DFT results

Cs2HfTe3 [C2/m] was studied in r2SCAN+rVV10, where its net magnetic moment equals 0.00 μB per formula unit.